Crystal  Space group  Theory  Result
TiTaMoB6  No. 160  r²SCAN  unit cell volume (hexagonal axes) 237.1 Å³; number of atoms in the cell 27
Ta2CoSi2  Immm  HSE  unit cell volume 137.4 Å³; number of formula units Z 2; volume per atom 13.74 Å³
PtPdRu6Si4  No. 6  GGA-PBEsol  unit cell volume 157.7 Å³; number of formula units Z 1
GaAlNP  No. 31  r²SCAN  unit cell volume 122.0 Å³; number of atoms in the cell 8
pseudo-hollandite TlCr5Se8  -  PBE+U  unit cell volume 637.0 Å³; number of formula units Z 2; volume per atom 22.75 Å³
Th2Sn2N2S3  No. 166  HSE  unit cell volume (hexagonal axes) 583.5 Å³; number of formula units Z 3; volume per atom 21.61 Å³
HfTa2C3  No. 71  PET-OMat-S (machine-learned potential)  unit cell volume 139.2 Å³; number of atoms in the cell 12
LiPbSb  No. 129  GGA-PBEsol  unit cell volume (Z = 2) 149.9 Å³; volume per atom 24.98 Å³
AgRu2Al3In  No. 38  GGA-PBEsol  unit cell volume 428.5 Å³; number of formula units Z 4
C5H4N2Se2  P21/m  rVV10  unit cell volume 312.5 Å³; number of atoms in the cell 26
BaZnIn  C2/m  GGA-PBEsol  unit cell volume (12 atoms) 332.3 Å³
Fe3AlSi2  No. 123  r²SCAN  unit cell volume (Z = 1) 63.31 Å³; volume per atom 10.55 Å³
Li8SnO6  R-3  PET-MAD-S 1.6 (machine-learned potential)  unit cell volume (hexagonal axes, Z = 3) 391.0 Å³
Ge3N4  P31c  PET-OMat-S (machine-learned potential)  unit cell volume (Z = 4) 357.6 Å³
K2(NO2)Cl  Pmc21  HSE06+D3  unit cell volume (12 atoms) 226.8 Å³
Ir5Ag  P4/mmm  GGA-PBEsol  unit cell volume 86.99 Å³; number of formula units Z 1
rock-salt LaAs  Fm-3m  rSCAN  unit cell volume (8 atoms) 238.3 Å³
BiTe  P63/mmc  rSCAN  unit cell volume (4 atoms) 166.1 Å³
Cu3TaTe4  P-43m  LDA  unit cell volume 193.0 Å³; number of formula units Z 1
TiGe2SiO8  No. 5  r2SCAN+rVV10  unit cell volume 352.1 Å³; number of atoms in the cell 24
MgCd3Te4  No. 156  r²SCAN  unit cell volume 279.4 Å³; number of formula units Z 1
ZnAl4As4S  No. 160  optB86b-vdW  unit cell volume (hexagonal axes, Z = 3) 678.9 Å³; volume per atom 22.63 Å³
NbAlF3  No. 221  GGA-PBEsol  unit cell volume 74.73 Å³; number of formula units Z 1
NbW3Se8  No. 25  r2SCAN+D3(BJ)  unit cell volume 250.0 Å³; number of formula units Z 1
wurtzite ZnTe  P63mc  PET-OMAD-S (machine-learned potential)  unit cell volume (4 atoms) 112.1 Å³; volume per atom 28.02 Å³
Li2AgAsS4  No. 121  r²SCAN  unit cell volume (16 atoms) 332.3 Å³
Ca3ZnF8  No. 221  revPBE  unit cell volume 162.3 Å³; number of atoms in the cell 12
Au7Sn2C  No. 2  r²SCAN  unit cell volume 1511 Å³; number of atoms in the cell 80; volume per atom 18.89 Å³
C10H8F3NO3S  No. 4  r2SCAN+rVV10  unit cell volume 520.0 Å³; number of formula units Z 2
Ca2MnZrO6  No. 14  r2SCAN+U  unit cell volume 232.0 Å³; number of formula units Z 2
Sr16Cu7FeO28  No. 1  HSE  unit cell volume 724.4 Å³; number of atoms in the cell 52
ordered Ga0.5Al0.5Sb  No. 115  mBEEF  unit cell volume (4 atoms) 117.4 Å³